## triberyllium diphosphide in #137
r²SCAN+SOC results
r2SCAN gap with the coupling: 1.11 eV

## magnesium telluride in #160, pressure: 0.5 GPa
r2SCAN results
lowest optical phonon at the zone centre (negative if imaginary): 36.81 cm⁻¹
mean lattice thermal conductivity at 300 K: 12.97 W/(m K)
lattice thermal conductivity across the c axis at 300 K: 12.95 W/(m K)
lattice thermal conductivity along the c axis at 300 K: 13.01 W/(m K)
mean lattice thermal conductivity at 300 K with a single isotope of each element: 13.61 W/(m K)

## KMo2O4 in #2
HSE06 results
calculated band gap: 0.65 eV

## Ba2MnHfSe5 in #36, at T = 300 K
r²SCAN+rVV10 results
frequency below which heat is carried in 100 nm grains (50%): 38 cm-1
frequency below which heat is carried in 100 nm grains (90%): 94 cm-1

## TiNiAs in Pnma
r2SCAN results
field gradient Vzz (Ti): 1.37 ×10²¹ V/m²
field gradient's asymmetry (Ti): 0.27
quadrupole coupling size (Ti): 8.16 MHz
highest NQR line (Ti): 1.73 MHz
field gradient Vzz (Ni): 2.01 ×10²¹ V/m²
field gradient's asymmetry (Ni): 0.19

## alumotantite (aluminum orthotantalate)
HSE06 results
calculated least direct gap: 5.03 eV
calculated band gap with spin-orbit coupling: 4.98 eV

## rhombohedral C3S
r2SCAN results
powder d: 0.37 pm/V
largest d with pump and harmonic polarised alike: 0.55 pm/V
Miller ratio: 0.044 pm/V

## manganese(II) selenate in #63
r²SCAN+U results
elastic constant (C44): 37.9 GPa
elastic constant (C55): 40.7 GPa
elastic constant (C66): 25.9 GPa

## Fe3Ni in #223
r2SCAN results
interband ε2 (0.5 eV): 29
interband ε2 (0.75 eV): 29
interband ε2 (1 eV): 17
interband ε2 (1.25 eV): 27
interband ε2 (1.5 eV): 34
interband ε2 (2 eV): 24

## Pd3P2S8 in P-3m1, (0001) surface, ending in S over P, from the bulk band edges
HSE06 results
surface ionization energy: 7.16 eV

## Eu2CrO3 in #71
HSE06 results
sizes of the largest moments within atomic spheres (Eu): 6.66 μB
sizes of the largest moments within atomic spheres (Cr): 2.73 μB

## Ta3Nb4Co6 in #166
r2SCAN results
states at Fermi level with spin-orbit coupling: 0.93 per eV per atom
cohesive energy with spin-orbit coupling: 5.95 eV/atom

## Ba2Sc2AsP in Imma
rVV10 results
density of states within about 0.4 eV of the Fermi level: 1.060 states/eV per atom

## Ir2MoAl in #123
r2SCAN results
mean Bader basin volume (Ir): 19.8 Å³
mean Bader basin volume (Mo): 12.7 Å³
mean Bader basin volume (Al): 4.1 Å³

## ordered Ga0.5Al0.5Sb in #122, n-type carriers
r²SCAN+SOC results
remark: The undoped crystal's own electrons and holes change the coefficient by 10 μV/K or more up to 10¹⁸ per cm³ at 900 K, and the second set's often at heavier doping and lower temperature too. Those values hang on the gap, and on giving electrons and holes the same relaxation time. r2SCAN usually makes a gap too narrow. HSE06 gives these bands a gap of 1.23 eV
highest power factor over relaxation time (with a coefficient of at least 100 microvolt per K, 300 K): 22 ×10¹⁰ W/(m K² s)

## iron monoxide in #131
HSE06 results
mean altermagnetic splitting in HSE06: 0.898 eV

## RaSr3Co4O12 in #1
r²SCAN+U results
volume: 12.7 Å³/atom

## Ge7Si9 in Pm, As on Ge's site, site 1b at 0.38 0.5 1.0
r²SCAN with HSE06 band edges results
remark: further charges may be stable
transition level above valence band (+1/0): 0.96 eV
transition level below conduction band (+1/0): 0.03 eV

## Rb3U3GeSe8 in #166
r²SCAN+rVV10 results
spin polarisation of current: 100 %

## Sc3SiO in #127
MACE-MPA-0 (machine-learned potential) results
volume: 16.3 Å³/atom

## AuRhSe2 in #194
LDA results
volume: 21.0 Å³/atom

## Pb2OsO5(OH) in #8
HSE06 results
sizes of the largest moments within atomic spheres (Os): 0.33 μB

## LiTlF4 in #88
r2SCAN results
volume: 11.8 Å³/atom

## Ti2Fe2Co2InAl in P-4m2
r2SCAN results
Neel temperature: 702 K
mean field temperature: 846 K
Curie Weiss temperature: -28 K
magnon bandwidth: 652 meV
fastest magnon speed: 99 km/s
slowest magnon speed: 75 km/s

## Zn2Ga2O5 in R3m, interstitial Mg
a hydrogen-like model (on r²SCAN's band mass) results
remark: a hydrogen-like estimate
defect's donor level, below the conduction-band bottom: 0.02 eV
defect's deepest level, from the nearer band edge: 0.09 eV

## CuPtGaO4 in Imma, at 600 K
r2SCAN results
median free path (heat carriers): 25 nm
median speed (heat carriers): 2.6 km/s
median lifetime (heat carriers): 7.7 ps

## ordered In0.75Al0.25Sb in #215, In-site Mg
r²SCAN+rVV10 with HSE06 band edges results
transition level above valence band (0/-1): 0.02 eV
transition level below conduction band (0/-1): 0.81 eV

## PbHg2O4 in C2/m
r2SCAN results
energy above hull: 27 meV/atom
cohesive energy: 2.78 eV/atom
density: 10.18 g/cm³
formation energy with spin-orbit coupling: -0.586 eV/atom

## RhPt5In2 in #55
r2SCAN results
colour CIELAB (L*): 85
colour CIELAB (a*): -3
colour CIELAB (b*): 6
colour CIELAB (C*): 7

## SrIr2Si2 in #129, (100) surface plane, 6.2-Å-thick slab
PBEsol results
density of states within about 0.2 eV of the Fermi level: 0.476 states/eV per atom

## Pd2AgZn5 in #139
r2SCAN results
mean Bader charge (Pd): -0.56 e
mean Bader charge (Ag): -0.33 e
mean Bader charge (Zn): 0.29 e

## Hf2ZrN2 in #166, (01-15) surface plane
the study of adsorption in BEEF-vdW (on RPBE's structures) results
spread of the adsorption energy of O over BEEF-vdW's ensemble: 0.38 eV